DFT results

Within HSE06 with spin–orbit coupling, half-Heusler TiPdSn is found to have an intrinsic carrier density at 600 K of 2.7e+17 cm^-3 and an intrinsic carrier density at 900 K of 5e+18 cm^-3.
Cd1 In1 Sb1 Te1 [R3m, #160] was studied in r2SCAN with spin–orbit coupling (remark: The undoped crystal's own electrons and holes change the coefficient by 10 μV/K or more up to 10¹⁸ per cm³ at 600 K and up to 10¹⁹ at 900 K, and the second set's often at heavier doping and lower temperature too. Those values, of which some even have their sign reversed, hang on the gap, and on giving electrons and holes the same relaxation time. r2SCAN usually makes a gap too narrow. HSE06 gives these bands a gap of 0.55 eV), where its intrinsic carrier density at 300 K equals 1.9e+15 cm^-3, its intrinsic carrier density at 600 K equals 1.6e+17 cm^-3 and its intrinsic carrier density at 900 K equals 9.9e+17 cm^-3.
Ag2 Hf1 O6 Te1 [R3, #146] was studied in r2SCAN with spin–orbit coupling (remark: The undoped crystal's own electrons and holes change the coefficient by 10 μV/K or more up to 10¹⁹ per cm³ at 900 K, and the second set's often at heavier doping and lower temperature too. Those values, of which some even have their sign reversed, hang on the gap, and on giving electrons and holes the same relaxation time. r2SCAN usually makes a gap too narrow. HSE06 gives these bands a gap of 2.31 eV), where its intrinsic carrier density at 900 K equals 2.5e+17 cm^-3.
Ag2 S6 Sc2 Zr1 [P$\bar{3}$1m, #162] was studied in r2SCAN with spin–orbit coupling (remark: The undoped crystal's own electrons and holes change the coefficient by 10 μV/K or more up to 10¹⁸ per cm³ at 900 K, and the second set's often at heavier doping and lower temperature too. Those values hang on the gap, and on giving electrons and holes the same relaxation time. r2SCAN usually makes a gap too narrow. HSE06 gives these bands a gap of 1.69 eV), where its intrinsic carrier density at 600 K equals 3.8e+15 cm^-3 and its intrinsic carrier density at 900 K equals 2.8e+17 cm^-3.
Within r2SCAN with spin–orbit coupling, Ba1 P3 [C2/m, #12] (remark: The undoped crystal's own electrons and holes change the coefficient by 10 μV/K or more up to 10¹⁸ per cm³ at 600 K and up to 10¹⁹ at 900 K, and the second set's often at heavier doping and lower temperature too. Those values, of which some even have their sign reversed, hang on the gap, and on giving electrons and holes the same relaxation time. r2SCAN usually makes a gap too narrow. HSE06 gives these bands a gap of 1.16 eV) is found to have an intrinsic carrier density at 600 K of 6.3e+16 cm^-3 and an intrinsic carrier density at 900 K of 1.6e+18 cm^-3.
Within HSE06 with spin–orbit coupling, Sb2 Si1 Te4 [R$\bar{3}$m, #166] is found to have an intrinsic carrier density at 300 K of 8.6e+16 cm^-3, an intrinsic carrier density at 600 K of 2.7e+18 cm^-3 and an intrinsic carrier density at 900 K of 1.5e+19 cm^-3.
Within HSE06 with spin–orbit coupling, Au1 Ge1 Y1 [P6$_{3}$mc, #186] is found to have an intrinsic carrier density at 300 K of 1.4e+20 cm^-3, an intrinsic carrier density at 600 K of 1.8e+20 cm^-3 and an intrinsic carrier density at 900 K of 2.4e+20 cm^-3.
InGa5As4 [R3m] was studied in r2SCAN with spin–orbit coupling (remark: The undoped crystal's own electrons and holes change the coefficient by 10 μV/K or more up to 10²⁰ per cm³ at 300 K, up to 10²⁰ at 600 K and up to 10²⁰ at 900 K, and the second set's often at heavier doping and lower temperature too. Those values, of which some even have their sign reversed, hang on the overlap, and on giving electrons and holes the same relaxation time. r2SCAN can close a real gap. HSE06 gives these bands no gap), where its intrinsic carrier density at 300 K equals 1.9e+21 cm^-3, its intrinsic carrier density at 600 K equals 1.9e+21 cm^-3 and its intrinsic carrier density at 900 K equals 1.9e+21 cm^-3.
Al1 As1 Ga1 P1 [R3m, #160] was studied in r2SCAN with spin–orbit coupling, where its intrinsic carrier density at 900 K equals 3.8e+15 cm^-3.
Within DFT-HSE06, Dy1 Te2 Tl1 [R$\bar{3}$m, #166] is found to have an intrinsic carrier density at 600 K of 4.5e+15 cm^-3 and an intrinsic carrier density at 900 K of 1.8e+17 cm^-3.
Within r2SCAN with spin–orbit coupling, ottemannite Sn$_{2}$S$_{3}$ (remark: The undoped crystal's own electrons and holes change the coefficient by 10 μV/K or more up to 10¹⁹ per cm³ at 900 K, and the second set's often at heavier doping and lower temperature too. Those values hang on the gap, and on giving electrons and holes the same relaxation time. r2SCAN usually makes a gap too narrow. HSE06 gives these bands a gap of 1.23 eV) is found to have an intrinsic carrier density at 600 K of 5.9e+16 cm^-3 and an intrinsic carrier density at 900 K of 1.6e+18 cm^-3.
WSeS [P-3m1] was studied in HSE06 with spin–orbit coupling, where its intrinsic carrier density at 600 K equals 7e+15 cm^-3 and its intrinsic carrier density at 900 K equals 2.6e+17 cm^-3.
Within r2SCAN with spin–orbit coupling, N2 Te1 Th2 [I4/mmm, #139] is found to have an intrinsic carrier density at 900 K of 3.6e+15 cm^-3.
Ga2 Ge1 S1 [I$\bar{4}$2d, #122] was studied in r2SCAN with spin–orbit coupling (remark: The undoped crystal's own electrons and holes change the coefficient by 10 μV/K or more up to 10¹⁸ per cm³ at 900 K, and the second set's often at heavier doping and lower temperature too. Those values hang on the gap, and on giving electrons and holes the same relaxation time. r2SCAN usually makes a gap too narrow. HSE06 gives these bands a gap of 1.54 eV), where its intrinsic carrier density at 900 K equals 2.9e+16 cm^-3.
Within HSE06 with spin–orbit coupling, Ba3Al2P4 [C2/c] is found to have an intrinsic carrier density at 900 K of 2.8e+15 cm^-3.
Within r2SCAN with spin–orbit coupling, As1 Cu1 K2 [Cmcm, #63] (remark: The undoped crystal's own electrons and holes change the coefficient by 10 μV/K or more up to 10¹⁸ per cm³ at 900 K, and the second set's often at heavier doping and lower temperature too. Those values hang on the gap, and on giving electrons and holes the same relaxation time. r2SCAN usually makes a gap too narrow. HSE06 gives these bands a gap of 1.87 eV) is found to have an intrinsic carrier density at 900 K of 4e+16 cm^-3.
Within HSE06 with spin–orbit coupling, orthorhombic SrPbO$_{3}$ is found to have an intrinsic carrier density at 900 K of 2.7e+16 cm^-3.
Within r2SCAN with spin–orbit coupling, In1 Pt2 Sb1 Zr2 [I$\bar{4}$2d, #122] (remark: The undoped crystal's own electrons and holes change the coefficient by 10 μV/K or more up to 10¹⁹ per cm³ at 900 K, and the second set's often at heavier doping and lower temperature too. Those values hang on the gap, and on giving electrons and holes the same relaxation time. HSE06 gives these bands a gap of 1.16 eV) is found to have an intrinsic carrier density at 600 K of 1.7e+16 cm^-3 and an intrinsic carrier density at 900 K of 7.8e+17 cm^-3.
Fe1 P3 [P$\bar{1}$, #2] was studied in r2SCAN with spin–orbit coupling (remark: The undoped crystal's own electrons and holes change the coefficient by 10 μV/K or more up to 10¹⁸ per cm³ at 600 K and up to 10¹⁹ at 900 K, and the second set's often at heavier doping and lower temperature too. Those values, of which some even have their sign reversed, hang on the gap, and on giving electrons and holes the same relaxation time. r2SCAN usually makes a gap too narrow), where its intrinsic carrier density at 600 K equals 9.3e+16 cm^-3 and its intrinsic carrier density at 900 K equals 3.5e+18 cm^-3.
Ga1 Mg1 Y1 [P$\bar{6}$2m, #189] was studied in r2SCAN with spin–orbit coupling (remark: The undoped crystal's own electrons and holes change the coefficient by 10 μV/K or more up to 10²⁰ per cm³ at 300 K, up to 10²¹ at 600 K and up to 10²¹ at 900 K, and the second set's often at heavier doping and lower temperature too. Those values, of which some even have their sign reversed, hang on the overlap, and on giving electrons and holes the same relaxation time. r2SCAN can close a real gap. HSE06 gives these bands no gap), where its intrinsic carrier density at 300 K equals 2.2e+20 cm^-3, its intrinsic carrier density at 600 K equals 2.8e+20 cm^-3 and its intrinsic carrier density at 900 K equals 3.9e+20 cm^-3.
Within r2SCAN with spin–orbit coupling, Bi3AsS6 [Cmc21] (remark: The undoped crystal's own electrons and holes change the coefficient by 10 μV/K or more up to 10¹⁸ per cm³ at 900 K, and the second set's often at heavier doping and lower temperature too. Those values hang on the gap, and on giving electrons and holes the same relaxation time. r2SCAN usually makes a gap too narrow. HSE06 gives these bands a gap of 1.38 eV) is found to have an intrinsic carrier density at 600 K of 1.2e+16 cm^-3 and an intrinsic carrier density at 900 K of 7.7e+17 cm^-3.
K4SrU3O12 [Im-3m] was studied in r2SCAN with spin–orbit coupling, where its intrinsic carrier density at 900 K equals 2.1e+16 cm^-3.
Within r2SCAN with spin–orbit coupling, Ca1 Si1 Zn1 [P6$_{3}$/mmc, #194] (remark: The undoped crystal's own electrons and holes change the coefficient by 10 μV/K or more up to 10²⁰ per cm³ at 300 K, up to 10²⁰ at 600 K and up to 10²⁰ at 900 K, and the second set's often at heavier doping and lower temperature too. Those values, of which some even have their sign reversed, hang on the overlap, and on giving electrons and holes the same relaxation time. r2SCAN can close a real gap. HSE06 gives these bands no gap) is found to have an intrinsic carrier density at 300 K of 2.9e+20 cm^-3, an intrinsic carrier density at 600 K of 3.4e+20 cm^-3 and an intrinsic carrier density at 900 K of 4.2e+20 cm^-3.
Within r2SCAN with spin–orbit coupling, Al2 As1 Sb1 [I$\bar{4}$2d, #122] is found to have an intrinsic carrier density at 900 K of 1.1e+16 cm^-3.
half-Heusler ZrCoBi was studied in r2SCAN with spin–orbit coupling (remark: The undoped crystal's own electrons and holes change the coefficient by 10 μV/K or more up to 10¹⁹ per cm³ at 900 K, and the second set's often at heavier doping and lower temperature too. Those values hang on the gap, and on giving electrons and holes the same relaxation time. HSE06 gives these bands a gap of 1.24 eV), where its intrinsic carrier density at 600 K equals 1.4e+16 cm^-3 and its intrinsic carrier density at 900 K equals 9.6e+17 cm^-3.
Ag2BiScSe4 [P2/m] was studied in HSE06 with spin–orbit coupling, where its intrinsic carrier density at 600 K equals 1.7e+16 cm^-3 and its intrinsic carrier density at 900 K equals 4.9e+17 cm^-3.
BiCuO3 [Pnma] was studied in r2SCAN with spin–orbit coupling (remark: The undoped crystal's own electrons and holes change the coefficient by 10 μV/K or more up to 10¹⁸ per cm³ at 600 K and up to 10²⁰ at 900 K, and the second set's often at heavier doping and lower temperature too. Those values, of which some even have their sign reversed, hang on the gap, and on giving electrons and holes the same relaxation time. r2SCAN usually makes a gap too narrow), where its intrinsic carrier density at 600 K equals 3.9e+17 cm^-3 and its intrinsic carrier density at 900 K equals 9.3e+18 cm^-3.
Within r2SCAN with spin–orbit coupling, Ge1 Se1 Te1 [Immm, #71] (remark: The undoped crystal's own electrons and holes change the coefficient by 10 μV/K or more up to 10²¹ per cm³ at 300 K, up to 10²¹ at 600 K and up to 10²¹ at 900 K, and the second set's often at heavier doping and lower temperature too. Those values hang on the overlap, and on giving electrons and holes the same relaxation time. r2SCAN can close a real gap) is found to have an intrinsic carrier density at 300 K of 4e+20 cm^-3, an intrinsic carrier density at 600 K of 4.6e+20 cm^-3 and an intrinsic carrier density at 900 K of 5.5e+20 cm^-3.
Cu3 O4 V1 [I$\bar{4}$2m, #121] was studied in HSE06 with spin–orbit coupling, where its intrinsic carrier density at 900 K equals 7.1e+15 cm^-3.
Sr2CuInO3S [P4/nmm] was studied in r2SCAN with spin–orbit coupling (remark: The undoped crystal's own electrons and holes change the coefficient by 10 μV/K or more up to 10¹⁸ per cm³ at 900 K, and the second set's often at heavier doping and lower temperature too. Those values hang on the gap, and on giving electrons and holes the same relaxation time. r2SCAN usually makes a gap too narrow. HSE06 gives these bands a gap of 2.00 eV), where its intrinsic carrier density at 600 K equals 6.1e+14 cm^-3 and its intrinsic carrier density at 900 K equals 5e+16 cm^-3.
Cd1 O1 [P6$_{3}$mc, #186] was studied in HSE06 with spin–orbit coupling, where its intrinsic carrier density at 600 K equals 1.9e+15 cm^-3 and its intrinsic carrier density at 900 K equals 1.1e+17 cm^-3.